{"formula": "Sr2ZnO3 (101) surface", "sg": "Pnma", "case": "Sr termination above 2 O and Sr, from the bulk band edges", "xc": "r²SCAN", "surface IP [eV]": 2.71}
{"formula": "TiCo2NiSi2", "sg": "Pmn21", "case": "(100) surface, 3.6 Å film", "xc": "r²SCAN", "surface IP [eV]": 3.94}
{"formula": "Rb2Cu(H2P2O7)2·2H2O", "sg": "P-1", "case": "(010) surface, ending in half a plane of O over H, from the bulk band edges", "xc": "r²SCAN", "surface IP [eV]": 6.62}
{"formula": "SrB2S4", "sg": "P21/c", "case": "(120) surface, ending in 2 S over SrS, from the bulk band edges", "xc": "HSE", "surface IP [eV]": 6.02}
{"formula": "Zn2SeS (01-18) surface", "sg": "R3m", "case": "Zn2SeS termination above Zn2SeS, from the bulk band edges", "xc": "r²SCAN", "surface IP [eV]": 5.96}
{"formula": "Sc3MoO6 (10-11) surface", "sg": "R-3", "case": "half a plane of Mo termination above O, from the bulk band edges", "xc": "HSE", "surface IP [eV]": 4.70}
{"formula": "PdHfF6", "sg": "R-3", "case": "(01-12) surface", "xc": "r²SCAN", "surface IP [eV]": 8.33}
{"formula": "brannerite-type MnV2O6 (10-1) surface", "sg": "C2/m", "case": "O termination above O and VO, from the bulk band edges", "xc": "HSE", "surface IP [eV]": 6.94}
{"formula": "LaFI2", "case": "two-dimensional crystal, bilayer, 180° twist, I on top of F", "xc": "LDA", "IP [eV]": 6.68}
{"formula": "Rb2B12H12 (111) surface", "sg": "Fm-3", "case": "3 H termination above Rb, from the bulk band edges", "xc": "HSE", "surface IP [eV]": 7.47}
{"formula": "Cd3HgSe4 (110) surface", "sg": "Pmn21", "case": "film thickness 11.3 Å", "xc": "vdW-DF2", "surface IP [eV]": 5.88}
{"formula": "Sr4Ti5Si4O22", "sg": "C2/m", "case": "(311) surface", "xc": "r²SCAN", "surface IP [eV]": 6.47}
{"formula": "SbPO4 (101) surface", "sg": "P21/m", "case": "O termination above O and P, from the bulk band edges", "xc": "HSE", "surface IP [eV]": 8.33}
{"formula": "BaAg2TiS4", "sg": "I222", "case": "(001) surface, ending in Ag over 2 S, from the bulk band edges", "xc": "r²SCAN", "surface IP [eV]": 4.91}
{"formula": "Cu5TaO6 (100) surface", "sg": "C2/m", "xc": "r2SCAN+U+rVV10", "surface IP [eV]": 5.57}
{"formula": "La2NiO4", "sg": "P42/ncm", "case": "(112) surface, ending in O over half a plane of O, 2 Ni, 2 O and LaO, from the bulk band edges", "xc": "r2SCAN+U", "surface IP [eV]": 4.45}
{"formula": "Sr3GeN3 (0001) surface", "sg": "R-3", "case": "3 Sr termination above Ge, from the bulk band edges", "xc": "r²SCAN", "surface IP [eV]": 2.66}
{"formula": "PbHfO3", "sg": "I4/m", "case": "(110) surface", "xc": "r²SCAN", "surface IP [eV]": 5.32}
{"formula": "Sr2Ca3Si2N6 (11-1) surface", "sg": "C2/c", "xc": "r²SCAN", "surface IP [eV]": 2.33}
{"formula": "Zr2N2S (0001) surface", "sg": "P63/mmc", "xc": "r2SCAN+rVV10", "surface IP [eV]": 6.77}
{"formula": "monoclinic AlNbO4 (010) surface", "case": "AlNbO4 termination above AlNbO4, from the bulk band edges", "xc": "r²SCAN", "surface IP [eV]": 8.49}
{"formula": "In2Ga4Te3S3", "sg": "Cm", "case": "two-dimensional crystal, 1-layer", "xc": "HSE06+D3(BJ)", "remark": "doubtful", "surface IP [eV]": 6.00}
{"formula": "PtGaTaO6", "sg": "P42nm", "case": "(100) surface, ending in 3 O over PtGaTa, from the bulk band edges", "xc": "r²SCAN", "surface IP [eV]": 7.70}
{"formula": "BaYAgSe2S (001) surface", "sg": "Cmcm", "case": "half a plane of BaAgS termination above Se, from the bulk band edges", "xc": "HSE", "surface IP [eV]": 4.77}
{"formula": "AlBN2", "sg": "Pc", "case": "(010) surface, 16.9 Å film", "xc": "GGA-PBEsol", "surface IP [eV]": 5.04}
{"formula": "TlMnSbI6 (11-20) surface", "sg": "P312", "case": "film thickness 15.0 Å", "xc": "HSE", "surface IP [eV]": 6.61}
{"formula": "Mg2ZnS3", "sg": "Cc", "case": "(33-1) surface, ending in Mg2ZnS3 over Mg2ZnS3, from the bulk band edges", "xc": "r²SCAN", "surface IP [eV]": 6.65}
{"formula": "Ag2SO3", "sg": "P21/c", "case": "(102) surface", "xc": "r2SCAN+rVV10", "surface IP [eV]": 5.95}
{"formula": "GaCr3HfSe8 (01-12) surface", "sg": "R3m", "case": "3 Se termination above Cr2Se, from the bulk band edges", "xc": "r²SCAN", "surface IP [eV]": 5.93}
{"formula": "Rb2PbCr2O8 (0001) surface", "sg": "R-3m", "case": "Rb termination above 3 O, from the bulk band edges", "xc": "r²SCAN", "surface IP [eV]": 4.57}
{"formula": "Gd3ScO6 (21-34) surface", "sg": "R-3", "case": "GdO termination above GdO and O, from the bulk band edges", "xc": "r²SCAN", "surface IP [eV]": 5.24}
{"formula": "CuWO4 (110) surface", "sg": "P-1", "case": "O termination above WO, from the bulk band edges", "xc": "HSE", "surface IP [eV]": 8.89}